DFT results

formula, space group, experiment, functional, calculated energy gap [eV]
TaTcIrAl, P42/mmc, -, HSE06, 0.00
BaCuFSe, P4/nmm, "band gap 3.0 eV (P4/nmm, 298 K, bulk, undoped)", revPBE, 1.39
Cl6NpRb, P-31c, -, HSE06, 2.70
LaO8P2Ti, C2, -, HSE06, 3.40